First-principles data

compound & method & remark & theoretical E$_g$ (without band tails) [eV] \\
\hline
a-Ge$_{32}$Sb$_{20}$S$_{48}$ (at.%) & hybrid DFT (HSE06) & a learned potential made the glass & 1.838 \\